Formula	Symmetry	Case	Functional	Result
Sr3O2(SO4)	Cmc21	interstitial H	r²SCAN, against HSE06's band edges	donor ionization energy 1.35 eV; acceptor level position above Ev 2.61 eV; ionisation energy of the defect's deepest level with respect to the closer band edge 1.35 eV; E_f(H_i⁺) at the VBM referenced to H2(g) -1.59 eV
Rh3Al	#194	-	r2SCAN	ε1 at 633 nm -15; ε″(633 nm) 33